Computed values

Crystal, Symmetry, Method, E_form [eV/atom], experiment
Cr3Te2S2, "C2/m, no. 12", DFT (r2SCAN), -0.7, -
stibnite-type bismuth sulphide, -, rVV10, -0.4, formation enthalpy -143 kJ/mol (298 K)
Rb6MnS4, "P63mc, no. 186", r²SCAN+rVV10, -1.3, -
Ba2FeSe3, Pnma, r²SCAN+rVV10, -1.7, -